Simulation summary

Formula & Symmetry & Theory & Result \\
\hline
orthorhombic AuPd$_{3}$O$_{6}$ & Cmmm & DFT-r2SCAN & shortest Pd–O distance 1.96 Å; shortest Au–O distance 2.15 Å \\
tetragonal GaZn$_{2}$Pd$_{4}$Hf & P4/mmm & DFT-r2SCAN & shortest Pd–Ga distance 2.66 Å; shortest Pd–Zn distance 2.66 Å; shortest Hf–Pd distance 2.74 Å \\
tetragonal Zn$_{2}$AuY$_{3}$ & P4/mmm & DFT-r2SCAN & shortest Y–Zn distance 3.06 Å; shortest Y–Au distance 3.10 Å \\
tetragonal Al$_{2}$CuRu & P4/mmm & DFT-r2SCAN & shortest Ru–Al distance 2.55 Å; shortest Cu–Al distance 2.60 Å \\
PbS2O3 & Pbca & r²SCAN+rVV10 & shortest S–O distance 1.47 Å; smallest sulfur–sulfur separation d$_{min}$ 2.05 Å; shortest Pb–O distance 2.64 Å \\
monoclinic MgSbSe$_{2}$Br & C2/m & r²SCAN+rVV10 & shortest Sb–Se distance 2.61 Å; shortest Mg–Se distance 2.65 Å; shortest Mg–Br distance 2.68 Å \\
orthorhombic Ga$_{2}$Zn$_{9}$Ca$_{3}$ & Immm & DFT-r2SCAN & smallest zinc–zinc separation d$_{min}$ 2.56 Å; shortest Zn–Ga distance 2.58 Å; shortest Ca–Zn distance 3.05 Å \\
monoclinic WEuF$_{6}$ & C2/m & r²SCAN+U & shortest W–F distance 1.99 Å; shortest Eu–F distance 2.32 Å \\
tetragonal Pd$_{8}$Sc$_{2}$As & P4/mmm & DFT-r2SCAN & shortest Pd–As distance 2.50 Å; shortest Sc–Pd distance 2.78 Å; smallest palladium–palladium separation d$_{min}$ 2.80 Å \\
monoclinic dilithium hexafluorozirconate & P2$_{1}$/c & DFT-r2SCAN & shortest Li–F distance 1.89 Å; shortest Zr–F distance 2.02 Å \\
monoclinic Tc$_{2}$Ho$_{5}$O$_{12}$ & C2/m & DFT-r2SCAN & shortest Tc–O distance 1.94 Å; shortest Ho–O distance 2.19 Å \\
Zr2BiP & R3m & DFT-r2SCAN & shortest Zr–P distance 2.59 Å; shortest Zr–Bi distance 3.03 Å \\